Task: estimate the r²SCAN result for RuW2Se4 (P-1, No. 2).
Answer: ΔE(VB1–VB2) 0.18 eV

Task: estimate the HSE06, with r2SCAN's spin-orbit correction result for Y3Si6N11 (P4bm).
Answer: calculated photodiode band gap 4.31 eV